Simulation summary

F6RaRb [P3, No. 143]
functional: r²SCAN+SOC
cell volume V (24 atoms): 420.0 Å³
volume per atom: 17.50 Å³

FeLaMnSi2 [I-4m2, No. 119]
functional: DFT (r2SCAN)
cell volume V (10 atoms): 176.9 Å³

HfPbRh [Pnma, No. 62]
functional: r²SCAN+rVV10
volume of the conventional unit cell (12 atoms): 238.5 Å³

Cr3Fe3Na4O12 [F222, No. 22]
functional: PBE+U
unit cell volume (Z = 4): 968.0 Å³
volume per atom: 11.00 Å³

MgHfRuAu [F-43m]
functional: DFT (r2SCAN)
volume of the unit cell (16 atoms): 272.2 Å³

CdMg2N2 [P-3m1, No. 164]
functional: r²SCAN+rVV10
unit cell volume (5 atoms): 62.40 Å³

Be3Hg2Se3Te2 [Cm, No. 8]
functional: hybrid DFT (HSE06)
unit cell volume: 468.1 Å³
number of formula units Z: 2

Cs4MnNi3F12 [R-3m]
functional: DFT-PBE
cell volume V (hexagonal axes, 60 atoms): 1030 Å³
volume per atom: 17.17 Å³

Hf2KO6Sc [Amm2, No. 38]
functional: DFT-PBEsol
cell volume (20 atoms): 270.9 Å³

AsIrSr [P4/nmm, No. 129]
functional: r²SCAN+rVV10
volume of the unit cell (Z = 2): 145.1 Å³

CdSe4Zn3 [I-42m, No. 121]
functional: DFT (r2SCAN)
volume of the conventional unit cell (16 atoms): 384.0 Å³

Ge3Ir4Sr2Ta [P-4m2, No. 115]
functional: DFT (r2SCAN)
conventional cell volume (Z = 1): 192.4 Å³
volume per atom: 19.24 Å³

Cd3HgS4 [P-43m, No. 215]
functional: Stillinger-Weber (force field)
volume of the unit cell: 199.3 Å³
number of atoms in the cell: 8

C8H14N2O9 [P21, No. 4]
functional: r²SCAN+rVV10
cell volume: 535.9 Å³
number of atoms in the cell: 66
volume per atom: 8.120 Å³

BaBr5ClCs2Sn [Amm2, No. 38]
functional: PBE+D3
unit cell volume: 835.9 Å³
number of formula units Z: 2
volume per atom: 41.79 Å³

Hf2Fe6B [Fm-3m]
functional: vdW-DF2
unit cell volume (36 atoms): 461.9 Å³

GaHfTiZn [I-4m2, No. 119]
functional: DFT (r2SCAN)
cell volume: 133.4 Å³
number of formula units Z: 2

La2CI2 [P-3m1]
functional: r²SCAN+rVV10
conventional cell volume: 158.2 Å³
number of atoms in the cell: 5

FePt4Ni2Pd [Pm]
functional: DFT-PBEsol
cell volume V: 108.8 Å³
number of atoms in the cell: 8

As2Ga5N2P [R3m, No. 160]
functional: DFT (r2SCAN)
unit cell volume (hexagonal axes): 524.3 Å³
number of atoms in the cell: 30
volume per atom: 17.48 Å³

MnFe3 [Cmmm]
functional: MEAM (force field)
unit-cell volume: 95.36 Å³
number of formula units Z: 2

Hg2I4InRb [P1, No. 1]
functional: r²SCAN+rVV10
cell volume: 335.0 Å³
number of atoms in the cell: 8

Ge5Se3Te2 [R-3m, No. 166]
functional: DFT (r2SCAN)
cell volume V (hexagonal axes, 30 atoms): 716.5 Å³

B19 MoPt
functional: MACE-MPA-0 (machine-learned potential)
cell volume: 60.82 Å³
number of formula units Z: 2

Al4Fe4Sr3 [I-43m, No. 217]
functional: DFT-PBE
unit cell volume (Z = 2): 469.3 Å³

Bi2NaTl [Fm-3m, No. 225]
functional: r²SCAN+rVV10
unit-cell volume: 469.8 Å³
number of formula units Z: 4

hP12-tungsten diboride [P63/mmc, No. 194]
functional: r²SCANh
cell volume V (12 atoms): 109.0 Å³
volume per atom: 9.080 Å³

La3Ni4Si2 [C2/m, No. 12]
functional: SevenNet-0 (machine-learned potential)
unit cell volume (Z = 2): 354.4 Å³

Br2TeTh2 [R-3m, No. 166]
functional: r²SCAN+rVV10
volume of the unit cell (hexagonal axes): 453.3 Å³
number of atoms in the cell: 15

BaAl2Ge2 [Fmmm]
functional: DFT (r2SCAN)
remark: doubtful: it relaxed to a cell whose proportions differ from the given one's by over 8%
cell volume (Z = 4): 475.6 Å³

Sc2ZrN3 [P-3m1]
functional: rMS-RPBEl
cell volume V: 70.82 Å³
number of atoms in the cell: 6

Hg3C2H2 [I213, No. 199]
functional: HSE06+D3
volume of the unit cell: 1220 Å³
number of formula units Z: 4
volume per atom: 43.57 Å³